First-principles data

## CaAgSi (P-6m2)
r2SCAN meta-GGA results
nearest neighbours (Ag–Si): 2.60 Å
nearest neighbours (Ca–Si): 2.93 Å
nearest neighbours (Ca–Ag): 3.14 Å